When Ba2GaGeAs (No. 11) is calculated with r²SCAN+rVV10, the B0 is 27 GPa. When YCuAuSi2 (No. 119) is calculated with r²SCAN, the unscreened Drude plasma energy is 4.67 eV, the lowest bare plasma energy over all polarisations is 4.35 eV, the position of the lowest plasmon resonance is 16.18 eV, the interband absorption onset energy is 0.49 eV, the solar-weighted absorptance of an optically thick sample is 46 % and the daylight transmittance of a 10 nm film is 30 %. When CuCr2O5 (No. 15) is calculated with HSE, the largest magnitude of the magnetisation integrated over one Cr-centred atomic sphere is 1.75 μ_B, the largest magnitude of the magnetisation integrated over one Cu-centred atomic sphere is 0.68 μ_B and the largest magnitude of the magnetisation integrated over one O-centred atomic sphere is 0.27 μ_B. When GdZnSi (P-6m2) is calculated with HSE, the calculated electronic band gap is 0.00 eV. When Au(HF2)F4 (C2) is calculated with r²SCAN+rVV10, the convex hull distance ΔE_hull is 0.0 meV/atom, the cohesive energy Ec is 2.59 eV atom⁻¹, the density is 5.56 g/cc and the formation enthalpy with spin-orbit coupling is -1.188 eV atom⁻¹. When neutral antisite Ta on the Nb sublattice in HfTa4Nb2C7 (No. 12) (28-atom host supercell) is calculated with r²SCAN, the avg. 1NN radial relaxation around the defect (+ outward, − inward) is -0.018 Å and the greatest distance moved by any host atom is 0.020 Å. When iron(III) tantalate (No. 109) is calculated with HSE, the mean atomic volume is 11.1 A^3/atom. We ran r²SCAN shifted to the HSE06 gap on PbMgF6 (No. 148) and found that its refractive index n (λ → ∞) is 1.51, its optical permittivity ε_opt is 2.29, its index of refraction n for 589 nm light is 1.53, its long-wavelength Δn is 0.001, its birefringence Δn at 589 nm is 0.001 and its Abbe's number is 46. We ran GGA-PBEsol on ZrAl3-type Pd3In (No. 139) (biaxially strained by +1% in the (100) plane) and found that its mean atomic volume is 15.7 A^3/atom. We ran r²SCAN+rVV10 on an YZrSb(110) slab (No. 139) (outermost layer a half-occupied layer of Zr, subsurface YSb) and found that its work function φ is 3.49 eV. When MnFe2Pt2Ni5 (No. 123) (-0.5% strain applied along the [100] axis) is calculated with GGA-PBEsol, the net magnetization is 1.16 μ_B/atom. When zirconium digermanide (No. 139) is calculated with HSE (remark: doubtful: it includes the strain energy of another functional's geometry), the E_f is -0.34 eV atom⁻¹. We ran r²SCAN on RbLaF4 (No. 62) and found that its F rms displacement from equilibrium along a, ⟨u_a²⟩^(1/2), at 298 K is 0.113 Å, its b-axis RMS displacement of F at 298 K is 0.109 Å and its root-mean-square displacement of fluorine along the c axis at 298 K is 0.113 Å. When Cs3TiBr6 (No. 15) is calculated with r²SCAN+U+rVV10 shifted to the HSE06 gap, the calculated onset energy in excess of the band gap Eg is 1.16 eV, the direct-transition absorption onset at α = 10 × 10⁴ cm⁻¹ is 4.41 eV, the absorption coefficient at 589 nm from direct transitions is 0.00 per μm and the limiting efficiency of a 0.5-micrometre-thick solar cell based on the direct absorption spectrum is 1.1 %. When ScSbSe (No. 129) is calculated with r²SCAN, the density is 5.59 g/cc, the decomposition energy (negative if stable) is 103 meV/atom, the cohesive energy Ec is 4.27 eV atom⁻¹ and the DOS at EF is 0.42 per eV per atom. We ran r²SCAN+rVV10 on Sc2Se3 (P21/m) and found that its calculated electronic band gap is 1.23 eV. In experiments on Sc2Se3 (Fddd), the band gap is 2.13 eV. We ran r²SCAN on PbGaO(BO3) (No. 62) (at T = 600 K) and found that its median mean free path of heat carriers is 14 nm, its median speed of heat-carrying phonons is 2.1 km s⁻¹ and its thermal-conductivity-weighted median phonon lifetime is 6.7 ps. When MnOsSb2O6 (No. 14) is calculated with r²SCAN+U, the saturation magnetisation μ_0M_s is 0.28 T. When In5P4Sb (Imm2) (-3.6% biaxial strain in the (100) plane, other dimensions held) is calculated with GGA-PBEsol, the lowest zone-center optical phonon frequency (negative if imaginary) is 29.14 cm^-1. We ran r²SCAN on ZrRh6Ge3P (No. 187) and found that its plasma energy is 2.99 eV, its root-mean-square Fermi velocity is 3.32 ×10⁵ m/s, its bulk resistivity × electron mean free path is 19.6 ×10⁻¹⁶ Ω m², its ħω_p,min is 2.96 eV, its highest plasma frequency ωp in any direction is 3.03 eV and its resistivity–mean free path product along the best axis is 19.3 ×10⁻¹⁶ Ω m². When Ni3Si on a Si(001) substrate, with Ti segregated at the interface is calculated with r²SCAN, the specific interface energy γi is 0.32 J/m^2. When ordered Cd0.75Hg0.25S0.75Se0.25 (No. 160) is calculated with Stillinger-Weber (force field), the isotropic shear modulus μ (Hill approximation) is 34.24 GPa, the Young's modulus E in the Hill approximation is 86.35 GPa, the stiffness matrix element C11 is 109.3 GPa, the stiffness matrix element C12 is 38.51 GPa, the stiffness matrix element C13 is 33.75 GPa and the stiffness matrix element C33 is 111.3 GPa. When MnTi3O8 (No. 186) is calculated with r²SCAN+U shifted to the HSE06 gap, the refractive index at 589 nm (E ⊥ c) is 2.51 and the c-axis refractive index at 589 nm is 2.41. We ran r²SCAN on amorphous (SiO2)0.455(Y2O3)0.198(SrO)0.24(TiO2)0.108 (remark: a learned potential made the glass) and found that its formation energy per atom is -3.349 eV atom⁻¹.